When Cl8KRb2U (space group P2/m) is calculated with r2SCAN+U, the net magnetization is 0.025 T.
We ran r2SCAN+rVV10 with HSE06 band edges on the ilmenite-structured MgTiO3 (10−14)/Au (111) interface and found that its barrier height Φ_Bn is 1.81 eV.
We ran r2SCAN on Ni3Pt (space group I4/mmm) and found that its thermal pressure coefficient along the a axis at 300 K is 7.3 MPa/K, its compressive thermal stress along b per unit temperature rise in a fixed cell at 300 K is 7.3 MPa/K and its compressive thermal stress along c per unit temperature rise in a fixed cell at 300 K is 7.5 MPa/K.
When n-type carriers in ordered Ga0.75Al0.25N (space group Pm) is calculated with r2SCAN+SOC, the (S²σ/τ)_max at T = 300 K is 1.9 ×10¹⁰ W/(m K² s), the (S²σ/τ)_max at T = 600 K is 5.3 ×10¹⁰ W/(m K² s) and the (S²σ/τ)_max at T = 900 K is 9.5 ×10¹⁰ W/(m K² s).
We ran r2SCAN on Pb3Se4Sn (space group C2/m) (on the lattice of Pb3SnS4) and found that its average nearest-neighbor distance ⟨d_NN⟩ is 2.942 Å and its average distance from the Se site to its 6 nearest neighbors is 2.968 Å.
We ran r2SCAN with HSE06 band edges on vanadium incorporated on the Zn sublattice in chalcopyrite As2GeZn and found that its transition level ε(+1/0) measured from the VBM is 0.62 eV and its transition level ε(+1/0) measured down from the CBM is 0.41 eV.
When Ag2F8Pt (space group C2/m) is calculated with r2SCAN, the Bader volume averaged over Ag sites is 15.6 Å³, the Bader volume averaged over Pt sites is 12.0 Å³ and the Bader volume averaged over F sites is 13.5 Å³.
When InNb3O9 (space group P21) is calculated with r2SCAN, the shear modulus of elasticity is 42.6 GPa, the elastic modulus (E) is 111 GPa, the Poisson's ratio (μ) is 0.30, the calculated density is 5.66 g cm⁻³, the K is 89.3 GPa and the elastic anisotropy (universal index) is 5.9.
When C8H7CoN3O2S2 (space group P-1) is calculated with r2SCAN+rVV10 shifted to the HSE06 gap, the lowest photon energy with direct absorption coefficient α_dir ≥ 1 μm⁻¹ is 3.62 eV, the calculated onset energy in excess of the band gap E_g is 0.06 eV, the lowest photon energy with direct absorption coefficient α_dir ≥ 10 μm⁻¹ is 4.91 eV, the 589 nm absorption coefficient due to k-conserving transitions is 0.00 per μm and the η_max of an ideal 0.5 μm thick solar cell (direct transitions only) is 0.7 %.
We ran r2SCAN on RaAmO3 (space group R-3c) and found that its principal component of the electric field gradient at the radium site is 4.91 ×10²¹ V/m², its Ra quadrupolar asymmetry parameter η_Q is 0.24, its principal component of the electric field gradient at the oxygen site is 2.73 ×10²¹ V/m², its O quadrupolar asymmetry parameter η_Q is 0.12, its absolute value of the nuclear quadrupole coupling constant of oxygen is 1.69 MHz and its frequency of the uppermost O NQR line is 0.505 MHz.
We ran rev-vdW-DF2 on Bi2AsS2 (space group C2/m) and found that its calculated density is 7.16 g cm⁻³ and its signed distance to the hull of all other phases (positive above) is 22 meV atom⁻¹.
When GaN2SZr4 (space group P-6m2) is calculated with r2SCAN, the absolute value of the nuclear quadrupole coupling constant of nitrogen is 0.036 MHz, the frequency of the uppermost N NQR line is 0.027 MHz, the principal component of the electric field gradient at the sulfur site is 4.06 ×10²¹ V/m², the S quadrupolar asymmetry parameter η_Q is 0.00, the absolute value of the nuclear quadrupole coupling constant of sulfur is 6.82 MHz and the frequency of the uppermost S NQR line is 3.41 MHz.
When Ac2CeRb3S6 (space group C2/m) is calculated with r2SCAN+rVV10, the centroid of the Rb-projected phonon DOS is 79 1/cm, the centroid of the Ce-projected phonon DOS is 111 1/cm, the centroid of the Ac-projected phonon DOS is 86 1/cm and the centroid of the S-projected phonon DOS is 194 1/cm.
We ran HSE06 on an O-site vacancy paired with Nb incorporated on the Hf sublattice in monoclinic HfO2 and found that its transition level ε(0/-1) measured from the VBM is 4.61 eV, its transition level ε(0/-1) measured down from the CBM is 1.08 eV, its transition level ε(-1/-2) measured from the VBM is 5.38 eV, its transition level ε(-1/-2) measured down from the CBM is 0.31 eV, its transition level ε(-2/-3) measured from the VBM is 5.51 eV and its transition level ε(-2/-3) measured down from the CBM is 0.18 eV.
When an Ir/β-Ga2O3 (100) stack is calculated with r2SCAN, the γ_int is 3.12 J/m².
When a (110) slab of GeN2Sr6 (space group C2/m) (9.5 Å film) is calculated with HSE06 (remark: doubtful: it includes the strain energy of another functional's geometry), the γ_surf is 0.40 J/m².